Simulation summary

Q: What does r2SCAN give for Rh7Ba3Si2 (space group R-3m)?
A: The DOS(EF) is 0.53 per eV per atom.

Q: What does r2SCAN+rVV10 give for a (11-20) slab of Mo3CsCl7 (space group P-31c)?
A: The surface formation energy is 0.2 J m-2.

Task: estimate the r2SCAN result for K2BaCe3O8 (space group R3m).
Answer: energy above the hull (EAH) 88 meV atom⁻¹, cohesive energy per atom 5.81 eV atom⁻¹ and volumetric mass density 4.66 g/cm^3

Task: estimate the PBEsol with the coupling to phonons result for In5Ag6Ca3 (space group Immm).
Answer: Sommerfeld coefficient 22.09 mJ/(mol K²)

Task: estimate the r2SCAN result for Mg2Au3Bi (space group P4/mmm).
Answer: mean atomic volume 20 Å^3/atom

Q: What does PBEsol give for Mn2HfTeO8 (space group Cmmm)?
A: The compression modulus is 206 GPa.

Task: estimate the r2SCAN+rVV10 result for C13H10Cl5NO (space group P-1).
Answer: energy above the hull (EAH) 269 meV atom⁻¹, cohesive energy per atom 4.75 eV atom⁻¹ and volumetric mass density 1.74 g/cm^3

Task: estimate the r2SCAN result for beta-gallium oxyhydroxide.
Answer: compression modulus 153 GPa

Task: estimate the r2SCAN result for the (001) surface of Tl2PbCu(NO2)6 (space group Fmmm) (ending in N over 2 O and, on the other side, ending in 2 O over PbCuN4O4).
Answer: average of the principal surface stresses (mean of both faces, tension positive) 0.3 N/m

Task: estimate the r2SCAN result for Sn2CoDy (space group P-1).
Answer: pressure shift rate of the highest-frequency vibrational mode 3.5 cm-1/GPa, mode gamma of the highest-energy phonon 1.03, minimum mode Grüneisen parameter γ_min (ω ≥ 50 cm-1) 0.7 and bulk modulus B 77 GPa

Task: estimate the r2SCAN+U result for CrCoSbO6 (space group P42nm).
Answer: compression modulus 222 GPa

Task: estimate the r2SCAN result for PtCaSr2Ba (space group P4/mmm).
Answer: electric field gradient Vzz at Sr -8.90 ×10²¹ V/m², magnitude of the Sr quadrupole coupling constant 65.6 MHz, highest Sr NQR frequency 10.9 MHz and electric field gradient Vzz at Ca -4.41 ×10²¹ V/m²

Q: What does r2SCAN give for SnCo5Mn2 (space group Amm2)?
A: The mean atomic volume is 13 Å^3/atom.

Q: What does r2SCAN shifted to the HSE06 gap give for Na3Ho3SnS8 (space group R-3m)?
A: The RI (long-wavelength limit) is 2.27, the electronic contribution to the dielectric constant is 5.17, the n(589 nm) is 2.40, the long-wavelength birefringence is 0.166, the Δn(589 nm) is 0.193 and the absorption threshold for vertical transitions at α = 1 μm⁻¹ is 1.88 eV.

Q: What does r2SCAN give for RuNiSc (space group Imma)?
A: The electric field gradient Vzz at Sc is -1.07 ×10²¹ V/m², the (Vxx − Vyy)/Vzz at the Sc site is 0.05, the magnitude of the Sc quadrupole coupling constant is 5.71 MHz, the highest Sc NQR frequency is 1.22 MHz, the electric field gradient Vzz at Ni is -2.71 ×10²¹ V/m² and the (Vxx − Vyy)/Vzz at the Ni site is 0.04.

Task: estimate the r2SCAN result for the (111) surface of ScRu3C (space group Pm-3m) (ending in C over ScRu3).
Answer: work function φ 5.2 eV

Q: What does r2SCAN give for enargite-type Cu3SbS4 (at T = 300 K)?
A: The a-axis lattice thermal conductivity of a single 100 nm grain is 2.9 W m⁻¹ K⁻¹, the κL ∥ b (within one 100 nm grain) is 2.7 W m⁻¹ K⁻¹ and the grain-interior phonon thermal conductivity parallel to c at 100 nm grain size is 3.0 W m⁻¹ K⁻¹.

Task: estimate the r2SCAN result for HfFe6Zn6 (space group Immm).
Answer: DOS(EF) 0.53 per eV per atom

Task: estimate the r2SCAN+rVV10 result for a neutral Fe vacancy (site 1 of 2) in 6H-BaFeO3 (space group P63/mmc) (30-atom cell, from the pure elements).
Answer: defect formation enthalpy ΔHf 5.0 eV

Q: What does HSE06 with spin–orbit coupling give for the junction between In0.1875Al0.375Ga0.4375As and In0.1875Al0.5625Ga0.25As0.875Sb0.125, coherently strained to (110)-oriented In0.3125Al0.6875As?
A: The Ev(In0.1875Al0.375Ga0.4375As) - Ev(In0.1875Al0.5625Ga0.25As0.875Sb0.125) is -0.079 eV, the calculated band gap of In0.1875Al0.375Ga0.4375As is 1.368 eV and the calculated band gap of In0.1875Al0.5625Ga0.25As0.875Sb0.125 is 1.465 eV.

Q: What does HSE06 with spin–orbit coupling give for electrons in BaAl2Te4 (space group P4/nbm)?
A: The maximum power factor divided by relaxation time at 300 K with a Seebeck coefficient magnitude of at least 100 μV/K is 2.3 ×10¹⁰ W/(m K² s) and the maximum power factor divided by relaxation time at 600 K with a Seebeck coefficient magnitude of at least 100 μV/K is 9.5 ×10¹⁰ W/(m K² s).

Q: What does r2SCAN+rVV10 give for amorphous 54.1PbO-37.8BaO-8.1Bi2O3 (mol%) (remark: a learned potential made the glass; this method failed its lab check; its conductivities tend to be low)?
A: The thermal conductivity (Allen-Feldman, 600 K) is 0.356 W m⁻¹ K⁻¹.

Task: estimate the r2SCAN shifted to the HSE06 gap result for trisodium oxybromide (Na3OBr) (space group Pm-3m).
Answer: absorption threshold for vertical transitions at α = 10 μm⁻¹ 4.85 eV, α_dir(589 nm) 0.00 per μm and ideal PCE at 0.5 μm absorber thickness (direct transitions only) 1.7 %

Q: What does r2SCAN give for Au4Ag3Mg (space group I4/mmm)?
A: The Ag 4d PDOS at EF (states/eV/Ag atom) is 0.039 and the Au 5d PDOS at EF (states/eV/Au atom) is 0.082.

Q: What does r2SCAN-L give for NiCu2Sn2 (space group P-6m2)?
A: The density of states N(E) averaged over approximately EF ± 0.2 eV is 0.276 states/eV per atom.

Task: estimate the r2SCAN with HSE06 band edges result for the point defect F(O) in ZrSr2O4 (space group Pbam) (4g site at (0.21, 0.05, 0), under growth conditions most favorable to the defect) (remark: further charges may be stable).
Answer: defect formation energy at mid-gap -1.14 eV

Q: What does r2SCAN give for LaBN2 (space group R-3m) (biaxially strained by -1.5% in the (10-10) plane)?
A: The energy relative to the unstrained structure is 4.934 meV atom⁻¹ and the mean biaxial stress (tension positive) is -3.025 GPa.

Task: estimate the r2SCAN result for Pd3Au2Al4 (space group C2/m).
Answer: Pd 4d PDOS at EF (states/eV/Pd atom) 0.16, Au 5d PDOS at EF (states/eV/Au atom) 0.061 and Al 3p PDOS at EF (states/eV/Al atom) 0.23

Task: estimate the r2SCAN result for TaV14W (space group Cmmm).
Answer: electric field gradient Vzz at Ta 6.70 ×10²¹ V/m², (Vxx − Vyy)/Vzz at the Ta site 0.01, magnitude of the Ta quadrupole coupling constant 513 MHz, highest Ta NQR frequency 110 MHz, electric field gradient Vzz at W 5.05 ×10²¹ V/m² and (Vxx − Vyy)/Vzz at the W site 0.32

Q: What does r2SCAN with spin–orbit coupling give for conduction-band electrons in InGeO3 (space group P-31m)?
A: The thermopower at 900 K for a doping level of 1e+18 cm⁻³ is -466 uV/K, the thermopower at 900 K for a doping level of 1e+19 cm⁻³ is -272 uV/K and the thermopower at 900 K for a doping level of 1e+20 cm⁻³ is -107 uV/K.

Task: estimate the PBEsol result for InSn2Au (space group P4/mmm) (remark: without LO-TO splitting).
Answer: highest phonon wavenumber at q = 0 (without LO–TO splitting) 128 1/cm

Q: What does r2SCAN+U give for CoV2O10P2 (space group P21/c)?
A: The u_rms(Co) along a at 298 K is 0.073 Å, the root-mean-square displacement of cobalt atoms along b at 298 K is 0.069 Å, the Co c-axis RMS displacement at 298 K is 0.082 Å, the u_rms(V) along a at 298 K is 0.062 Å, the root-mean-square displacement of vanadium atoms along b at 298 K is 0.063 Å and the V c-axis RMS displacement at 298 K is 0.067 Å.